Formula, Space group, System, Theory, Remark, Result
PrOBr (praseodymium oxybromide), #129, F_O defect, r²SCAN+rVV10 with HSE06 band edges, further charges may be stable, unpaired-electron count n_unp at a net charge of +1 0.00; unpaired-electron count n_unp at a net charge of 0 1
As1 Ba2 Br1 Se3, #62, Ge_As defect, r²SCAN+rVV10 with HSE06 band edges, -, unpaired-electron count n_unp at a net charge of +1 0.00; unpaired-electron count n_unp at a net charge of 0 1; unpaired-electron count n_unp at a net charge of -1 0.00
Cs(NH3)NH2, Pnma, "C on N's site, site 4c at 0.49 0.25 0.74", r²SCAN with HSE06 band edges, -, unpaired-electron count n_unp at a net charge of 0 1; unpaired-electron count n_unp at a net charge of -1 0.00
CuAu-I-type Ga₂SbAs, -, Sbᵢ defect, r²SCAN+rVV10 with HSE06 band edges, -, unpaired-electron count n_unp at a net charge of +1 0.00; unpaired-electron count n_unp at a net charge of 0 1; unpaired-electron count n_unp at a net charge of -1 0.00
LiNbO3-type zinc metatitanate, -, V_Ti defect, r²SCAN with HSE06 band edges, -, unpaired-electron count n_unp at a net charge of +2 0.00; unpaired-electron count n_unp at a net charge of +1 1; unpaired-electron count n_unp at a net charge of -4 0.00
NaCa2IO6, P21/c, Ca vacancy, r²SCAN with HSE06 band edges, -, unpaired-electron count n_unp at a net charge of +3 1; unpaired-electron count n_unp at a net charge of +2 0.00; unpaired-electron count n_unp at a net charge of +1 1; unpaired-electron count n_unp at a net charge of 0 0.00; unpaired-electron count n_unp at a net charge of -1 1; unpaired-electron count n_unp at a net charge of -2 0.00
WOBr₄ (tungsten oxytetrabromide), #79, V_Br defect, r²SCAN+rVV10 with HSE06 band edges, further charges may be stable, unpaired-electron count n_unp at a net charge of +1 0.00; unpaired-electron count n_unp at a net charge of 0 1
In2MoO6, P42/mnm, interstitial H, r²SCAN with HSE06 band edges, "further charges may be stable; Its formation energy is below zero at every Fermi level, so either the crystal takes up this defect in bulk, or a competing phase that would limit it isn't listed", unpaired-electron count n_unp at a net charge of +1 0.00; unpaired-electron count n_unp at a net charge of 0 1
CaH₂P₂O₇ (calcium acid pyrophosphate), #15, Oᵢ defect, r²SCAN with HSE06 band edges, -, unpaired-electron count n_unp at a net charge of +2 0.00; unpaired-electron count n_unp at a net charge of +1 1; unpaired-electron count n_unp at a net charge of 0 0.00; unpaired-electron count n_unp at a net charge of -1 1; unpaired-electron count n_unp at a net charge of -2 0.00
alpha-GeTe, R3m, Nb on Ge's site, r²SCAN+rVV10 with HSE06 band edges, -, unpaired-electron count n_unp at a net charge of +2 1; unpaired-electron count n_unp at a net charge of +1 2; unpaired-electron count n_unp at a net charge of 0 3
foordite tin niobate, -, "Cl_O defect, crystallographic site 8f, atomic coordinates (0.07, 0.08, 0.59)", r²SCAN with HSE06 band edges, further charges may be stable, unpaired-electron count n_unp at a net charge of +1 0.00; unpaired-electron count n_unp at a net charge of 0 1
Al1 Au1 Se2, #72, Si_Al defect, r²SCAN+rVV10 with HSE06 band edges, -, unpaired-electron count n_unp at a net charge of +1 0.00; unpaired-electron count n_unp at a net charge of 0 1; unpaired-electron count n_unp at a net charge of -1 0.00
Ge3 O8 Sr2, #12, "Al_Ge defect, Wyckoff site 4h, x = 0, y = 0.26, z = 0.5", r²SCAN with HSE06 band edges, -, unpaired-electron count n_unp at a net charge of +1 0.00; unpaired-electron count n_unp at a net charge of 0 1; unpaired-electron count n_unp at a net charge of -1 0.00
thortveitite-type magnesium pyrophosphate, -, Oᵢ defect, r²SCAN with HSE06 band edges, -, unpaired-electron count n_unp at a net charge of +2 0.00; unpaired-electron count n_unp at a net charge of +1 1; unpaired-electron count n_unp at a net charge of 0 0.00; unpaired-electron count n_unp at a net charge of -1 1; unpaired-electron count n_unp at a net charge of -2 0.00
In1 Mg1 S4 Y1, #74, Cr_Mg defect, r²SCAN with HSE06 band edges, further charges may be stable, unpaired-electron count n_unp at a net charge of +1 3
SrMg3SiN4, I41/a, "N vacancy, site 16f at 0.05 0.08 0.2", r²SCAN with HSE06 band edges, further charges may be stable, unpaired-electron count n_unp at a net charge of +3 0.00; unpaired-electron count n_unp at a net charge of +2 1; unpaired-electron count n_unp at a net charge of +1 0.00; unpaired-electron count n_unp at a net charge of 0 1